According to DFT (r2SCAN), RbPbBiFe2S6 (C2/m) has a density of 5.06 g cm⁻³, a formation energy with respect to competing phases of 81 meV per atom and a cohesive energy of 3.65 eV per atom. According to r²SCAN+rVV10, trigonal barium bromide (P-3m1, No. 164) has a density of 4.00 g cm⁻³, a formation energy with respect to competing phases of 151 meV per atom and a cohesive energy of 4.14 eV per atom. In experiments on BaBr2 (Pnma), the density is 4.79 g/cm³ and the cohesive energy is 283.2 kcal/mol (298 K). According to DFT (r2SCAN), CaMgCo2Ni2 (Imm2) has a density of 5.76 g cm⁻³, a cohesive energy of 3.78 eV per atom and a total DOS at the Fermi energy of 0.518 per eV per atom. According to DFT (r2SCAN), tetragonal NaLi<sub>3</sub>SiO<sub>4</sub> (I4/m, No. 87) has a density of 2.52 g cm⁻³, a formation energy with respect to competing phases of 12 meV per atom and a cohesive energy of 4.93 eV per atom. According to r²SCAN+rVV10, rhombohedral LiLa<sub>2</sub>FeO<sub>6</sub> (R-3, No. 148) has a density of 6.55 g cm⁻³, a formation energy with respect to competing phases of -85 meV per atom and a cohesive energy of 6.06 eV per atom. According to r²SCAN+U, BaThTi2O6 (Pmc21) has a density of 7.18 g cm⁻³ and a formation energy with respect to competing phases of 35 meV per atom. At the DFT (r2SCAN) level, hexagonal V<sub>2</sub>CN (P6<sub>3</sub>/mmc, No. 194) shows a density of 6.01 g cm⁻³, a formation energy with respect to competing phases of 67 meV per atom, a cohesive energy of 6.35 eV per atom and a total DOS at the Fermi energy of 0.46 per eV per atom. According to r²SCAN+rVV10, monoclinic titanium oxyfluoride (Cc, No. 9) has a density of 3.33 g cm⁻³ and a cohesive energy of 5.89 eV per atom. Experimentally, TiOF2 (cubic, Pm-3m) has a density of 3.09 g/cm³ (X-ray diffraction). At the DFT (r2SCAN) level, orthorhombic EuPtIn<sub>4</sub> (Cmcm, No. 63) shows a density of 9.32 g cm⁻³, a formation energy with respect to competing phases of -14 meV per atom, a cohesive energy of 3.55 eV per atom and a total DOS at the Fermi energy of 0.40 per eV per atom. At the DFT (PBEsol) level, Ca2MoWO8 (I-4) shows a density of 5.268 g cm⁻³, a mean NN distance of 1.896 Å, a length of lattice vector a of 5.223 Å, a c-axis length of 11.28 Å, a mean Mo–neighbor distance (4 nearest neighbors) of 1.781 Å and a mean W–neighbor distance (4 nearest neighbors) of 1.801 Å. According to DFT (r2SCAN), tetragonal ThReSi (I4<sub>1</sub>md, No. 109) has a density of 11.58 g cm⁻³ and a total DOS at the Fermi energy of 0.952 per eV per atom. At the DFT (r2SCAN) level, hexagonal BaLa<sub>2</sub>O<sub>4</sub> (P6<sub>3</sub>/mmc, No. 194) shows a density of 6.38 g cm⁻³, a formation energy with respect to competing phases of 27 meV per atom and a cohesive energy of 6.44 eV per atom. At the DFT (PBE) level, orthorhombic Sc<sub>3</sub>ReC<sub>4</sub> (Immm, No. 71) shows a density of 6.55 g cm⁻³, a cohesive energy of 6.88 eV per atom and a total DOS at the Fermi energy of 0.18 per eV per atom. According to DFT (r2SCAN), KFeSe2 (I-4m2) has a density of 4.07 g cm⁻³, a formation energy with respect to competing phases of 77 meV per atom and a cohesive energy of 3.50 eV per atom. According to r²SCAN+rVV10, Ca2Y2S5 (P4/m) has a density of 3.19 g cm⁻³, a formation energy with respect to competing phases of 75 meV per atom and a cohesive energy of 5.54 eV per atom. At the r²SCAN+U level, Mn2VOF5 (P1) shows a density of 4.05 g cm⁻³ and a formation energy with respect to competing phases of 72 meV per atom. At the DFT (r2SCAN) level, monoclinic rubidium trimolybdate (C2/c, No. 15) shows a density of 3.88 g cm⁻³, a formation energy with respect to competing phases of -6 meV per atom and a cohesive energy of 5.33 eV per atom. At the DFT (r2SCAN) level, monoclinic Cu<sub>3</sub>Mo<sub>2</sub>Cl<sub>9</sub> (Cm, No. 8) shows a density of 3.65 g cm⁻³ and a cohesive energy of 3.36 eV per atom. At the DFT (r2SCAN) level, monoclinic Rb<sub>2</sub>GeIBr<sub>3</sub> (Cm, No. 8) shows a density of 3.70 g cm⁻³, a formation energy with respect to competing phases of 13 meV per atom and a cohesive energy of 2.86 eV per atom. According to DFT (PBEsol), Ba4TeSe3 (Pm-3m) has a density of 5.134 g cm⁻³, a mean NN distance of 3.331 Å, a length of lattice vector a of 6.661 Å, a mean Se–neighbor distance (6 nearest neighbors) of 3.331 Å and a mean Te–neighbor distance (6 nearest neighbors) of 3.331 Å. According to DFT (PBEsol), triclinic NaIn(OH)<sub>4</sub> (P1, No. 1) has a density of 3.60 g cm⁻³. According to DFT (r2SCAN), monoclinic AgHgAuS<sub>2</sub> (P2<sub>1</sub>, No. 4) has a density of 8.61 g cm⁻³ and a cohesive energy of 2.68 eV per atom. According to DFT (r2SCAN), LiPt2Cu (P63/mmc) has a density of 14.00 g cm⁻³, a formation energy with respect to competing phases of 47 meV per atom, a cohesive energy of 4.60 eV per atom and a total DOS at the Fermi energy of 0.33 per eV per atom. According to DFT (PBE), orthorhombic SrMnF<sub>4</sub> (Cmc2<sub>1</sub>, No. 36) has a density of 3.96 g cm⁻³, a formation energy with respect to competing phases of 35 meV per atom and a cohesive energy of 4.79 eV per atom.